DFT results

- BaPbHgO2Cl2 (Cm): AM05 calculated direct band gap 3.056 eV
- CdHgSeTe (Pmc21): HISS calculated direct band gap 0.985 eV
- Rb2KAu3Bi2 (R-3m, #166), shear strain of +3% between the [0001] and [11-20] directions: r²SCAN+D3(BJ) calculated direct band gap 1.372 eV
- 21H-SiC (P3m1, #156), under biaxial strain of -2% in the (0001) plane: DD-r²SCANH calculated direct band gap 4.077 eV [expt.: unstrained SiC (cubic, F-43m): smallest direct gap = 6.0 eV (300 K)]
- AgAsSe2 (R3m), on the lattice of NaAsSe2: HSE06 calculated direct band gap 1.001 eV [expt.: unstrained AgAsSe2 (rocksalt (B1), Fm-3m): band gap = 0.9 eV]
- NaAlSiSe4 (I-4), on the lattice of AgAlSiSe4: HSE06 calculated direct band gap 3.856 eV, hole effective mass (harmonic mean over directions) 1.268 m_e
- CsNbO3 (P4mm, #99), using the TlNbO3 cell parameters: AM05 calculated direct band gap 2.682 eV
- BeCd4S2Se3 (R3m): PBEsol calculated direct band gap 0.662 eV
- ordered Si0.5Ge0.5O2 (I-4, #82), shear strain of +5.4% between the [100] and [001] directions: HSEsol calculated direct band gap 6.744 eV
- In5AlSb3As3 (P3m1, #156), using the Ga5AlSb3As3 cell parameters: HSE06 calculated direct band gap 0.723 eV
- Li2TlI3 (P-4m2, #115), external pressure of 2 GPa: LDA calculated direct band gap 3.082 eV
- monoclinic As2Se3 (P21/c), +2.25% biaxial strain in the (010) plane, other dimensions held: TASK calculated direct band gap 2.269 eV [expt.: unstrained As2Se3 (phase not stated): smallest direct gap = 2.0 eV (single crystal, 300 K, optical absorption)]
- CuSiAsS (R3m, #160): r²SCAN calculated direct band gap 0.635 eV
- In3GaPSb3 (Pm): CAM-B3LYP calculated direct band gap 2.239 eV
- HfSSe (C2/m, #12), external pressure of 6 GPa: HSE06+D3(BJ) calculated direct band gap 0.923 eV
- Cs3Ag2Br (P4/mmm, #123), using the Cs3Ag2I cell parameters: r²SCAN calculated direct band gap 1.268 eV
- ordered Hg0.25Zn0.75S0.75Te0.25 (R3m, #160), -0.8% [1-100] uniaxial strain: r²SCAN (remark: doubtful: the gap is so narrow that the bands may be crossed or inverted) calculated direct band gap 0.116 eV
- In3AlN2As2 (C2): HSE06 calculated direct band gap 0.705 eV
- GeTeS4 (P2/m, #10), using the SnTeS4 cell parameters: MS0 calculated direct band gap 0.626 eV
- Ruddlesden-Popper Ba2SnO4, under biaxial strain of +0.8% in the (001) plane: HSE06 calculated direct band gap 4.666 eV
- InAlN2 (R-3m): BLYP+D3(BJ) calculated direct band gap 2.248 eV [expt.: Al0.5In0.5N (alloy, wurtzite, P63mc): optical gap = 2.56 eV (film, sputtered on sapphire, degenerate n-type 10^20-10^21 cm-3, Burstein-Moss shifted)]
- beta-Ga2Se3 (Cc), +4.5% biaxial strain in the (010) plane: HSE06 calculated direct band gap 1.873 eV [expt.: unstrained Ga2Se3 (β, Cc): band gap = 1.98 eV (300 K, electrical)]
- BaMgO2 (P4/nmm), at 12 GPa: mBJ calculated direct band gap 4.398 eV
- TaVO5 (Pmc2_1, #26), under biaxial strain of +1.5% in the (001) plane: HSE06 calculated direct band gap 3.084 eV
- ordered Cd0.5Hg0.5Se0.25S0.5Te0.25 (Pm, #6): HSE06 calculated direct band gap 0.318 eV
- MgSnO3 (R-3c, #167): DSH calculated direct band gap 5.224 eV
- Mg2Hg3Zn2Te7 (R3m, #160), under biaxial strain of -2.25% in the (10-10) plane: revPBE0 calculated direct band gap 1.652 eV
- MgZrTe2 (P6_3/mmc, #194): HSE06 calculated direct band gap 0.676 eV
- Ba2SrTi3O9 (Cm, #8): PBE0 calculated direct band gap 4.496 eV
- In2TeMoO8 (Cmmm, #65), (010)-oriented surface, 10.4 Å thick film: HISS calculated direct band gap 1.221 eV
- LiCdI3 (C2/m, #12), +1.6% [100] uniaxial strain: HSE06+D3 calculated direct band gap 3.649 eV
- BaPbSn2O6 (P4/mmm, #123): LDA calculated direct band gap 1.750 eV